At the r2SCAN meta-GGA level, Zr$_{3}$B$_{4}$ (#71) shows an ε$_{2}$^inter(3 eV) of 15 and an ε$_{2}$^inter(5 eV) of 9.3.
At the r2SCAN meta-GGA level, LaCoPdAs$_{2}$ (#129) shows an ε$_{2}$^inter(0.5 eV) of 38, an ε$_{2}$^inter(0.75 eV) of 24, an ε$_{2}$^inter(1 eV) of 23, an ε$_{2}$^inter(1.25 eV) of 24, an ε$_{2}$^inter(1.5 eV) of 17 and an ε$_{2}$^inter(2 eV) of 11.
According to r2SCAN meta-GGA, tetragonal URh2Si2 (I4/mmm, tetragonal) has an ε$_{2}$^inter(0.5 eV) of 20, an ε$_{2}$^inter(0.75 eV) of 29, an ε$_{2}$^inter(1 eV) of 54, an ε$_{2}$^inter(1.25 eV) of 39, an ε$_{2}$^inter(1.5 eV) of 34 and an ε$_{2}$^inter(2 eV) of 21.
At the r2SCAN meta-GGA level, Sr$_{3}$Ag$_{2}$Ga$_{7}$ (#166) shows an ε$_{2}$^inter(0.5 eV) of 87, an ε$_{2}$^inter(0.75 eV) of 54, an ε$_{2}$^inter(1 eV) of 45, an ε$_{2}$^inter(1.25 eV) of 31, an ε$_{2}$^inter(1.5 eV) of 26 and an ε$_{2}$^inter(2 eV) of 19.
According to r2SCAN meta-GGA, Sr$_{2}$HoReO$_{6}$ (#225) has an ε$_{2}$^inter(3 eV) of 0.01 and an ε$_{2}$^inter(5 eV) of 4.9.
At the r2SCAN meta-GGA level, SrIrPdGaSn (P4/nmm) shows an ε$_{2}$^inter(3 eV) of 6.8 and an ε$_{2}$^inter(5 eV) of 5.0.
At the r2SCAN meta-GGA level, Y$_{5}$AgZn$_{2}$ (#140) shows an ε$_{2}$^inter(0.5 eV) of 85, an ε$_{2}$^inter(0.75 eV) of 51, an ε$_{2}$^inter(1 eV) of 47, an ε$_{2}$^inter(1.25 eV) of 38, an ε$_{2}$^inter(1.5 eV) of 23 and an ε$_{2}$^inter(2 eV) of 11.
At the r2SCAN meta-GGA level, Sc$_{5}$Ni$_{4}$Ru (#123) shows an ε$_{2}$^inter(0.5 eV) of 60, an ε$_{2}$^inter(0.75 eV) of 41, an ε$_{2}$^inter(1 eV) of 24, an ε$_{2}$^inter(1.25 eV) of 13, an ε$_{2}$^inter(1.5 eV) of 9.5 and an ε$_{2}$^inter(2 eV) of 7.9.
According to r2SCAN meta-GGA, Sr$_{2}$Ni$_{4}$Ga$_{3}$Si (#115) has an ε$_{2}$^inter(0.5 eV) of 77, an ε$_{2}$^inter(0.75 eV) of 51, an ε$_{2}$^inter(1 eV) of 35, an ε$_{2}$^inter(1.25 eV) of 25, an ε$_{2}$^inter(1.5 eV) of 21 and an ε$_{2}$^inter(2 eV) of 14.
At the r2SCAN meta-GGA level, KYCu2P2 (P-3m1) shows an ε$_{2}$^inter(3 eV) of 8.1 and an ε$_{2}$^inter(5 eV) of 6.4.
According to r2SCAN meta-GGA, La$_{3}$Rh$_{7}$Ir$_{2}$ (#166) has an ε$_{2}$^inter(0.5 eV) of 98, an ε$_{2}$^inter(0.75 eV) of 61, an ε$_{2}$^inter(1 eV) of 44, an ε$_{2}$^inter(1.25 eV) of 46, an ε$_{2}$^inter(1.5 eV) of 44 and an ε$_{2}$^inter(2 eV) of 27.
According to r2SCAN meta-GGA, MgNb4Rh5 (P4/mmm) has an ε$_{2}$^inter(3 eV) of 18 and an ε$_{2}$^inter(5 eV) of 14.
At the r2SCAN meta-GGA level, Pd$_{4}$Cu$_{3}$Te (#69) shows an ε$_{2}$^inter(3 eV) of 11 and an ε$_{2}$^inter(5 eV) of 6.1.
According to r2SCAN meta-GGA, CrIr$_{3}$ (#221) has an ε$_{2}$^inter(3 eV) of 29 and an ε$_{2}$^inter(5 eV) of 7.7.
According to r2SCAN meta-GGA, MgPd4Cu (C2/m) has an ε$_{2}$^inter(0.5 eV) of 36, an ε$_{2}$^inter(0.75 eV) of 33, an ε$_{2}$^inter(1 eV) of 27, an ε$_{2}$^inter(1.25 eV) of 24, an ε$_{2}$^inter(1.5 eV) of 21 and an ε$_{2}$^inter(2 eV) of 15.
At the r2SCAN meta-GGA level, Ca3Pd2P4 (C2/m) shows an ε$_{2}$^inter(0.5 eV) of 12, an ε$_{2}$^inter(0.75 eV) of 8.5, an ε$_{2}$^inter(1 eV) of 8.3, an ε$_{2}$^inter(1.25 eV) of 6.4, an ε$_{2}$^inter(1.5 eV) of 8.2 and an ε$_{2}$^inter(2 eV) of 8.3.
According to r2SCAN meta-GGA, Y$_{6}$GeS$_{5}$ (#12) has an ε$_{2}$^inter(0.5 eV) of 22, an ε$_{2}$^inter(0.75 eV) of 6.0, an ε$_{2}$^inter(1 eV) of 2.5, an ε$_{2}$^inter(1.25 eV) of 1.4, an ε$_{2}$^inter(1.5 eV) of 1.1 and an ε$_{2}$^inter(2 eV) of 1.7.
At the r2SCAN meta-GGA level, CoAuSe$_{4}$ (#10) shows an ε$_{2}$^inter(0.5 eV) of 0.01, an ε$_{2}$^inter(0.75 eV) of 0.80, an ε$_{2}$^inter(1 eV) of 7.5, an ε$_{2}$^inter(1.25 eV) of 18, an ε$_{2}$^inter(1.5 eV) of 22 and an ε$_{2}$^inter(2 eV) of 21.
According to r2SCAN+rVV10, La$_{4}$SbAsSe$_{2}$ (#10) has an ε$_{2}$^inter(0.5 eV) of 7.4, an ε$_{2}$^inter(0.75 eV) of 2.8, an ε$_{2}$^inter(1 eV) of 1.2, an ε$_{2}$^inter(1.25 eV) of 0.71, an ε$_{2}$^inter(1.5 eV) of 0.59 and an ε$_{2}$^inter(2 eV) of 3.3.
At the r2SCAN+rVV10 level, TlAg$_{2}$AsSe$_{4}$ (#23) shows an ε$_{2}$^inter(3 eV) of 7.4 and an ε$_{2}$^inter(5 eV) of 11.
According to r2SCAN meta-GGA, Ag$_{6}$ZnIn (#148) has an ε$_{2}$^inter(0.5 eV) of 58, an ε$_{2}$^inter(0.75 eV) of 26, an ε$_{2}$^inter(1 eV) of 15, an ε$_{2}$^inter(1.25 eV) of 18, an ε$_{2}$^inter(1.5 eV) of 21 and an ε$_{2}$^inter(2 eV) of 12.
At the r2SCAN meta-GGA level, Sc$_{4}$Pt$_{2}$Au (#166) shows an ε$_{2}$^inter(0.5 eV) of 74, an ε$_{2}$^inter(0.75 eV) of 45, an ε$_{2}$^inter(1 eV) of 39, an ε$_{2}$^inter(1.25 eV) of 27, an ε$_{2}$^inter(1.5 eV) of 19 and an ε$_{2}$^inter(2 eV) of 9.5.
At the r2SCAN meta-GGA level, Sr$_{3}$Pd$_{4}$Si$_{2}$ (#12) shows an ε$_{2}$^inter(3 eV) of 5.4 and an ε$_{2}$^inter(5 eV) of 4.8.
At the r2SCAN meta-GGA level, Sr$_{2}$MgPt$_{3}$Ge$_{4}$ (#115) shows an ε$_{2}$^inter(3 eV) of 5.2 and an ε$_{2}$^inter(5 eV) of 6.5.